With r2SCAN, we obtain for CsCl-type SnSb (Pm$\bar{3}$m, No. 221) a unit-cell volume of 54.16 Å³ and a number of atoms in the cell of 2.
Calculations on CuAl (Pm$\bar{3}$m, No. 221) with PBEsol yield a cell volume (Z = 1) of 25.96 Å³ and a volume per atom of 12.98 Å³.